Computed values

Calculations on Co3YP2 in #59 with DFT-r2SCAN yield an energy above hull of 8 meV/atom, a cohesive energy of 5.06 eV/atom, a states at Fermi level of 0.45 per eV per atom, an unenhanced Sommerfeld coefficient of 6.36 mJ/(mol K²) and a density of 7.00 g/cm³.